First-principles data

DFT-HSE06 predicts that CrO5Ti2 (C2/c) has a volume of the unit cell of 333.8 Å³ and a number of atoms in the cell of 32.
r2SCANh predicts that valentinite (O3Sb2) has a volume of the unit cell of 341.4 Å³ and a number of atoms in the cell of 20.
BEEF-vdW predicts that Sc3Zr (I4/mmm) has a volume of the unit cell (Z = 2) of 189.8 Å³ and a volume per atom of 23.73 Å³.
DFT-r2SCAN gives FeGa2Se4 (P-42m) a volume of the unit cell (7 atoms) of 169.7 Å³.
SevenNet-l3i5 (machine-learned potential) gives Hf3N4 (I-43d) a volume of the unit cell (Z = 4) of 438.8 Å³ and a volume per atom of 15.67 Å³.
PET-OMat-S (machine-learned potential) predicts that ReHfSe4 (Cmmm) has a volume of the unit cell of 288.9 Å³, a number of formula units Z of 2 and a volume per atom of 24.08 Å³.
MACE-MPA-0 (machine-learned potential) predicts that AuCuHf4 (C2/m) has a volume of the unit cell (Z = 2) of 235.5 Å³.
PET-OMATPES (a learned potential that was trained on r2SCAN), at its own relaxed structure and not DFT's predicts that Co2TiSi (Fm-3m) has a volume of the unit cell (16 atoms) of 186.4 Å³ and a volume per atom of 11.65 Å³.
DFT-PBE predicts that WC-type NV (P-6m2) has a volume of the unit cell of 17.22 Å³, a number of atoms in the cell of 2 and a volume per atom of 8.609 Å³.
SevenNet-0 (machine-learned potential) gives Ca6Cd3In2Mg (I4mm) a volume of the unit cell of 697.5 Å³, a number of formula units Z of 2 and a volume per atom of 29.06 Å³.
DFT-PBEsol predicts that Al3BGaN8Sc3 (Pm) has a volume of the unit cell of 182.1 Å³, a number of atoms in the cell of 16 and a volume per atom of 11.38 Å³.
DFT-r2SCAN predicts that Fe4Ge4Ho3 (Immm) has a volume of the unit cell (Z = 2) of 383.2 Å³ and a volume per atom of 17.42 Å³.